Simulation summary

## monoclinic C9H11FN2O5 (P2_1)
r²SCAN+rVV10 results
CBM effective mass: 6.10 m_e

## orthorhombic RhSr2O3 (Immm)
DFT-r2SCAN results
CBM effective mass: 1.40 m_e

## orthorhombic La2OS2 (Cmc2_1)
DFT-r2SCAN results
CBM effective mass: 0.71 m_e

## orthorhombic AgIn3La2S8 (Imm2)
MVS results
CBM effective mass: 0.21 m_e